At the r2SCAN with HSE06 band edges level, F on O's site in CaV2O6 (C2/m) (site 4i at 0.09 0 0.73, in the growth that favours it most) shows a defect formation energy at the valence band maximum (q = +1) of -2.14 eV, a defect formation energy at the valence band maximum (q = 0) of 0.49 eV and a defect formation energy at the valence band maximum (q = -1) of 4.93 eV. According to r2SCAN with HSE06 band edges, a Cr-on-Zn substitution (Cr(Zn)) in LaYZn₂As₂O₂ (P4mm) (in the growth that favours it most) (remark: further charges may be stable) has a defect formation energy at the valence band maximum (q = +1) of 0.36 eV, a defect formation energy at the valence band maximum (q = 0) of 0.71 eV and a defect formation energy at the valence band maximum (q = -1) of 1.24 eV. At the r2SCAN+rVV10 with HSE06 band edges level, Sb on Se's site in Na3SiSe4 (P21/c) (site 4e at 0.48 0.15 0.22, in the growth that favours it most) shows a defect formation energy at the valence band maximum (q = +1) of 1.29 eV, a defect formation energy at the valence band maximum (q = 0) of 2.14 eV and a defect formation energy at the valence band maximum (q = -1) of 3.79 eV. At the r2SCAN with HSE06 band edges level, a vacant vanadium site (Va(V)) in β-silver vanadium trioxide (Cm) (site 2a at 0.87 0 0.3, in equilibrium with the phases into which the crystal would decompose) (remark: further charges may be stable) shows a defect formation energy at the valence band maximum (q = +1) of 4.94 eV, a defect formation energy at the valence band maximum (q = -1) of 5.19 eV, a defect formation energy at the valence band maximum (q = -2) of 7.31 eV, a defect formation energy at the valence band maximum (q = -3) of 9.99 eV, a defect formation energy at the valence band maximum (q = -4) of 12.03 eV and a defect formation energy at the valence band maximum (q = -5) of 14.69 eV. At the r2SCAN with HSE06 band edges level, a vacant Si site (Vac(Si)) in SrY₂Si₃O₁₀ (P1̄) (site 2i at 0.17 0.23 0.04, in the growth that favours it most) (remark: further charges may be stable) shows a defect formation energy at the valence band maximum (q = +4) of 3.13 eV, a defect formation energy at the valence band maximum (q = +3) of 2.13 eV, a defect formation energy at the valence band maximum (q = +2) of 2.65 eV, a defect formation energy at the valence band maximum (q = +1) of 3.22 eV, a defect formation energy at the valence band maximum (q = 0) of 5.17 eV and a defect formation energy at the valence band maximum (q = -1) of 7.87 eV. According to r2SCAN with HSE06 band edges, a Cl-on-O substitution (Cl(O)) in X1-yttrium oxyorthosilicate (site 4e at 0.11 0.12 0.94, in the growth that favours it most) (remark: further charges may be stable) has a defect formation energy at the valence band maximum (q = +1) of -1.93 eV, a defect formation energy at the valence band maximum (q = 0) of 3.60 eV and a defect formation energy at the valence band maximum (q = -1) of 9.48 eV. According to r2SCAN+rVV10 with HSE06 band edges, Sb on Al's site in wurtzite AlSb (P63mc) (in the growth that favours it most) (remark: further charges may be stable) has a defect formation energy at the valence band maximum (q = -4) of 8.53 eV. At the r2SCAN+rVV10 with HSE06 band edges level, a Ru-on-Mo substitution (Ru(Mo)) in 2H-moly disulfide (in the growth that favours it most) shows a defect formation energy at the valence band maximum (q = +2) of 1.73 eV, a defect formation energy at the valence band maximum (q = +1) of 1.75 eV, a defect formation energy at the valence band maximum (q = 0) of 2.29 eV, a defect formation energy at the valence band maximum (q = -1) of 3.55 eV and a defect formation energy at the valence band maximum (q = -2) of 5.28 eV. According to r2SCAN with HSE06 band edges, a vacant S site (Vac(S)) in ZnGa₄As₄S (R3m) (in the growth that favours it most) has a defect formation energy at the valence band maximum (q = +2) of 1.31 eV, a defect formation energy at the valence band maximum (q = +1) of 1.49 eV and a defect formation energy at the valence band maximum (q = 0) of 1.43 eV. According to r2SCAN with HSE06 band edges, H in an interstitial position (Hᵢ) in platinous sulfide (P4₂/mmc) (in the growth that favours it most) has a defect formation energy at the valence band maximum (q = +1) of -0.26 eV and a defect formation energy at the valence band maximum (q = 0) of 1.38 eV. According to r2SCAN with HSE06 band edges, N on O's site in Ba2Ca(BO3)2 (C2/m) (site 8j at 0.02 0.28 0.27, in the growth that favours it most) has a defect formation energy at the valence band maximum (q = +1) of 0.93 eV, a defect formation energy at the valence band maximum (q = 0) of 1.85 eV and a defect formation energy at the valence band maximum (q = -1) of 4.70 eV. According to r2SCAN+rVV10 with HSE06 band edges, an Ag-on-W substitution (Ag(W)) in 2H-tungsten(IV) selenide (in the growth that favours it most) (remark: further charges may be stable) has a defect formation energy at the valence band maximum (q = -4) of 9.12 eV. According to r2SCAN with HSE06 band edges, a vacant O site (Vac(O)) in indium tellurate (P321) (site 6g at 0.13 0.59 0.27, in the growth that favours it most) (remark: further charges may be stable) has a defect formation energy at the valence band maximum (q = +2) of -2.54 eV, a defect formation energy at the valence band maximum (q = +1) of -0.54 eV and a defect formation energy at the valence band maximum (q = 0) of 1.65 eV. According to r2SCAN with HSE06 band edges, interstitial Zn (Znᵢ) in LiZn(CO₃)(OH) (Pmn2₁) (in the growth that favours it most) (remark: further charges may be stable) has a defect formation energy at the valence band maximum (q = 0) of 4.36 eV, a defect formation energy at the valence band maximum (q = -1) of 9.50 eV and a defect formation energy at the valence band maximum (q = -2) of 14.59 eV. At the r2SCAN with HSE06 band edges level, Zn on the Be site (Zn(Be)) in ZnBeGe₂N₄ (I4̄) (in equilibrium with the phases into which the crystal would decompose) shows a defect formation energy at the valence band maximum (q = 0) of 0.23 eV. At the r2SCAN+rVV10 with HSE06 band edges level, a N-on-Te substitution (N(Te)) in rock-salt lead monotelluride (Fm3̄m) (in the growth that favours it most) shows a defect formation energy at the valence band maximum (q = +1) of 3.83 eV, a defect formation energy at the valence band maximum (q = 0) of 3.50 eV and a defect formation energy at the valence band maximum (q = -1) of 3.50 eV.